DFT results

compound & symmetry & case & functional & remark & result \\
\hline
Na$_4$BaO$_3$ & #9 & - & r²SCAN & - & energy above the convex hull 79 meV/atom; atomization energy per atom 3.49 eV/atom; density 3.24 g/cm³ \\
CaLa$_2$Se$_4$ & #122 & (001) surface, terminated by half a plane of La, with 2 Se beneath & r²SCAN+rVV10 & - & surface energy per unit area 0.9 J/m^2 \\
ordered CaIrIn$_{0.5}$Ga$_{1.5}$ & #8 & - & r²SCAN & - & In-site V$_{zz}$ 9.62 ×10²¹ V/m²; EFG asymmetry parameter η at the In site 0.47; magnitude of the In quadrupole coupling constant 180 MHz; highest zero-field quadrupole resonance frequency of the In nuclei 29.4 MHz \\
Zr2AlC MAX phase & P63/mmc & - & AM05 & - & density of states within about 0.2 eV of the Fermi energy 0.335 states/eV per atom \\
cubic KMgF$_3$ (100) on a tetragonal Ga$_2$AsP (001) [zincblende (100)] substrate & - & - & r²SCAN+rVV10 & - & work per unit area to separate the interface into two free surfaces 0.691 J/m^2; shortest nearest-neighbour distance across the interface 2.04 Å; interface dipole barrier -0.557 eV \\
RaAm(PO4)2 & C2/c & - & r²SCAN & - & energy above the convex hull 0.0 meV/atom; atomization energy per atom 5.66 eV/atom; density 6.84 g/cm³; formation energy with SOC -2.919 eV/atom \\
Cs$_2$Ga$_2$As$_2$O & #12 & - & HSE06 & - & enthalpy of formation -0.9 eV/atom \\
Zr4AlC2S & P-6m2 & - & r²SCAN & - & optical reflectivity R at 450 nm 43 %; optical reflectivity R at 550 nm 42 %; optical reflectivity R at 633 nm 45 %; optical reflectivity R at 650 nm 46 % \\
Ca$_2$CoAl$_4$Ge$_2$ & #139 & - & r²SCAN & - & free-carrier plasma frequency 2.95 eV; rms band velocity at the Fermi level 5.21 ×10⁵ m/s; figure of merit ρ$_{0λ}$ 30.6 ×10⁻¹⁶ Ω m²; lowest plasma frequency ω$_p$ 1.68 eV; ω$_p$,max 3.41 eV; resistivity–mean free path product along the best axis 23.4 ×10⁻¹⁶ Ω m² \\
Hf2Ir2BiSb & P-4m2 & - & PBEsol & - & alloy formation enthalpy from the F$\bar{4}$3m parent compounds HfIrSb and HfIrBi 3.126 meV/atom \\
Lu$_2$TiO$_5$ & #62 & - & r²SCAN & - & electron DOS effective mass 6.1 m0; conduction band effective density of states N$_c$ at 300 K 3.7e+20 cm⁻³; energy difference between the first and second conduction bands 0.00 eV; hole effective mass 2.0 m0; valence band DOS mass 3.0 m0; valence band effective density of states N$_v$ at 300 K 1.3e+20 cm⁻³ \\
MnGa4O8 & C2/m & - & HSE06 & - & calculated E$_g$ (direct) 3.54 eV \\
In3Sb & P63/mmc & - & r²SCAN+rVV10 & - & ρλ product along the least favorable axis 23.2 ×10⁻¹⁶ Ω m² \\
Ti$_2$C & #166 & (10$\bar{1}$4) surface, Ti$_2$C-terminated, with Ti$_2$C beneath & r²SCAN & - & surface relaxation Δz of the outer C atoms (relative to the slab center, outward positive) 0.07 Å \\
WTi$_2$S$_2$Se$_4$ & #156 & - & LAK & - & calculated VBM–CBM gap 0.0 eV \\
Y$_2$Co$_2$Ag & #127 & - & r²SCAN & - & imaginary part of the dielectric constant due to interband transitions at 0.5 eV 70; imaginary part of the dielectric constant due to interband transitions at 0.75 eV 47; imaginary part of the dielectric constant due to interband transitions at 1 eV 36; imaginary part of the dielectric constant due to interband transitions at 1.25 eV 27; imaginary part of the dielectric constant due to interband transitions at 1.5 eV 24; imaginary part of the dielectric constant due to interband transitions at 2 eV 16 \\
RuSi0.891Ge0.109 & P213 & random alloy & HSE06 & - & E$_c$(k ≈ (0.3, 0.22, 0)) − E$_{VBM}$ 0.72 eV; E$_c$(k ≈ (0.33, 0.1, 0)) − E$_{VBM}$ 0.73 eV \\
W$_2$AlSi$_3$ & #99 & (110) surface & r²SCAN & - & work function 4.2 eV \\
BaAu$_2$GeSe$_2$S$_2$ & #5 & - & r²SCAN + spin-orbit coupling & The undoped crystal's own electrons and holes change the coefficient by 10 μV/K or more up to 10¹⁸ per cm³ at 900 K, and the second set's often at heavier doping and lower temperature too. Those values hang on the gap, and on giving electrons and holes the same relaxation time. r2SCAN usually makes a gap too narrow. HSE06 gives these bands a gap of 1.38 eV & intrinsic σ/τ along the most conductive axis at 600 K 0.00061 ×10¹⁸ per Ω m s; intrinsic σ/τ along the most conductive axis at 900 K 0.022 ×10¹⁸ per Ω m s; undoped electrical conductivity normalised by relaxation time τ (second principal axis, 600 K) 0.00052 ×10¹⁸ per Ω m s; undoped electrical conductivity normalised by relaxation time τ (second principal axis, 900 K) 0.019 ×10¹⁸ per Ω m s; lowest principal conductivity over scattering time at 600 K without doping 0.00040 ×10¹⁸ per Ω m s; lowest principal conductivity over scattering time at 900 K without doping 0.015 ×10¹⁸ per Ω m s \\
ZnIn2SeS3 & Cm & - & SevenNet-0 (machine-learned potential) & - & cell volume per atom 26 A^3/atom \\
Tl$_3$Ce$_2$PuS$_6$ & #12 & - & r²SCAN+rVV10 & - & enthalpy of formation -1.6 eV/atom \\